First-principles data

1. Mn₂GeO₄ (Pnma, #62): r²SCAN+U isochoric specific heat at 298 K 0.552 J/(g K)
2. ThSm₂S₅ (Pnma, #62): DFT (r2SCAN) isochoric specific heat at 298 K 0.267 J/(g K)
3. Ga₂SiF₆ (Pnnm, #58): DFT (r2SCAN) isochoric specific heat at 298 K 0.642 J/(g K)
4. Cr₃AlZn₂S₈ (R-3m, #166): DFT (r2SCAN) isochoric specific heat at 298 K 0.535 J/(g K)